Computed values

crystal  symmetry  case  functional  remark  result
Au<sub>2</sub>Sn<sub>3</sub>(10-11) slab  R-3c  5.9 Å thick film  DFT (LDA)  -  average DOS within approximately ±0.2 eV of the Fermi level 0.503 states/eV per atom
Ni<sub>2</sub>Sr<sub>2</sub>Zn  C2/c  -  DFT (r2SCAN)  -  ε<sub>2</sub> at 3 eV excluding the intraband (Drude) term 9.1; ε<sub>2</sub> at 5 eV excluding the intraband (Drude) term 3.0
ordered In<sub>0.5</sub>Al<sub>0.5</sub>As  P3m1  -3% equibiaxial strain in (11-20)  PET-OMAD-S (machine-learned potential)  without LO-TO splitting  top zone-centre optical mode 356 cm^-1
Ge<sub>2</sub>LaPdSr  C2/m  -  DFT (r2SCAN)  -  DOS(E<sub>F</sub>) 0.54 per eV per atom
Sc2InGa2  P4/mbm  -  DFT (r2SCAN)  -  partial DOS of Sc 3d states at E<sub>F</sub> per eV and Sc atom 0.84; partial DOS of In 5s states at E<sub>F</sub> per eV and In atom 0.051; partial DOS of In 5p states at E<sub>F</sub> per eV and In atom 0.18; partial DOS of Ga 4s states at E<sub>F</sub> per eV and Ga atom 0.034; partial DOS of Ga 4p states at E<sub>F</sub> per eV and Ga atom 0.32
AgAlMg<sub>2</sub>Se<sub>4</sub>  I-42m  Ag<sub>i</sub> diffusion, ion charge: 1, path: the easiest  HSE06 on a learned potential's paths  -  E<sub>m</sub> 0.14 eV
La<sub>3</sub>Pt<sub>2</sub>Si<sub>3</sub>  Cmcm  -  DFT (r2SCAN)  -  number of electrons in occupied 3p states per Si atom 3.0; barycentre of the filled part of the Si 3p band referenced to the Fermi energy -2.56 eV
C<sub>12</sub>H<sub>12</sub>BrPS  P-1  -  r²SCAN+rVV10  -  zz component of the P electric-field-gradient tensor in its principal axis system 2.39 ×10²¹ V/m²; EFG asymmetry parameter η at the P site 0.70; zz component of the S electric-field-gradient tensor in its principal axis system 19.6 ×10²¹ V/m²; EFG asymmetry parameter η at the S site 0.03; S quadrupolar coupling constant C<sub>Q</sub> (absolute value) 32.8 MHz; highest S NQR frequency 16.4 MHz
Pb3Sn3S2Se4  P-3m1  -  HISS+SOC  -  volume 26.8 A^3/atom
B<sub>4</sub>Co<sub>4</sub>HfZr  P4/mmm  -  DFT (r2SCAN)  -  ε<sub>2</sub> at 3 eV excluding the intraband (Drude) term 9.2; ε<sub>2</sub> at 5 eV excluding the intraband (Drude) term 9.9
CuMg<sub>4</sub>Ni  P4/mcc  -  DFT (r2SCAN)  -  maximum ρλ over the transport axes 15.0 ×10⁻¹⁶ Ω m²
Ba<sub>6</sub>O<sub>18</sub>W<sub>3</sub>Y<sub>2</sub>  R-3m  -  DFT (r2SCAN)  -  basal-plane hole effective mass 3.3 m_e; hole effective mass along [001] 7.9 m_e
N<sub>2</sub>ScTi  R-3m  -  DFT (r2SCAN)  -  plasma frequency 5.69 eV; Fermi-surface rms average of v<sub>F</sub> 6.23 ×10⁵ m/s; ρ<sub>0</sub> × λ 9.88 ×10⁻¹⁶ Ω m²; lowest Drude plasma frequency 5.59 eV; largest principal plasma frequency 5.74 eV; resistivity × MFP along the best axis 9.87 ×10⁻¹⁶ Ω m²
As<sub>2</sub>Br<sub>3</sub>Ca<sub>6</sub>P  C2/m  -  r²SCAN+rVV10  -  E(VB) − E(VB−1) 0.00 eV
Br<sub>5</sub>RbTi  Imm2  -  r²SCAN+rVV10  -  E(VB) − E(VB−1) 0.14 eV
AuBi<sub>2</sub>O<sub>5</sub>  P4/ncc  -  hybrid DFT (HSE06)  -  calculated electronic band gap E<sub>g</sub> with SOC included 0.00 eV
Ag<sub>7</sub>Na<sub>6</sub>  R-3m  -  DFT (r2SCAN)  -  shear modulus of elasticity 14 GPa; tensile modulus 38 GPa
monoclinic lanthanum orthotantalate(012) slab  -  outermost layer O, subsurface 2 O  DFT (r2SCAN)  -  γ<sub>surf</sub> 0.97 J m-2
AuMgSb  F-43m  -1% equibiaxial strain in (001)  DFT (r2SCAN)  -  average DOS within approximately ±0.2 eV of the Fermi level 0.137 states/eV per atom; strain energy E<sub>s</sub> 1.382 meV/atom; half-trace of the in-plane stress tensor (compression negative) -0.919 GPa
zirconium orthogermanate  I4<sub>1</sub>/amd  -  the study of doping limits (r²SCAN, against HSE06's band edges)  -  p-type doping limit above the VBM 1.36 eV; E<sub>CBM</sub> − E<sub>pin</sub> for n-type doping 1.17 eV
HgTi  P4/mmm  -  DFT (r2SCAN)  -  bare Drude plasma energy 4.37 eV; lowest principal unscreened plasma frequency 3.44 eV; lowest plasmon energy 12.78 eV; fraction of incident sunlight absorbed by an opaque specimen 47 %; luminous transmittance T<sub>lum</sub> for a 10 nm thin film 26 %; hyperbolic window width 0.00 eV
AuCoSc<sub>4</sub>  C2/c  -  DFT (r2SCAN)  -  absorption cross section per particle volume (C<sub>abs</sub>/V) for a small sphere immersed in water, 400 to 700 nm 16 μm²/μm³; absorption cross section per particle volume (C<sub>abs</sub>/V) for a small sphere immersed in water, 700 to 1350 nm 6.5 μm²/μm³
dysprosium(III) oxide  Ia-3  N-for-O substitution  hybrid DFT (HSE06)  -  zero-phonon transition energy for electron capture by the q = 0 defect 3.11 eV; relaxation energy for electron capture in charge state 0 1.08 eV; ⟨ħω⟩ (e⁻ capture, initial q = 0) 48 meV; Huang–Rhys factor S (lower bound, electron capture, q = 0) 22.7; configuration-coordinate crossing-point barrier for electron capture by the 0 charge state 0.95 eV; PL peak position for radiative electron capture by the 0 charge state 2.02 eV
Fe<sub>3</sub>O<sub>24</sub>P<sub>6</sub>Ti  R3  -  hybrid DFT (HSE06)  -  calculated smallest direct band-gap energy E<sub>g</sub>,dir 0.61 eV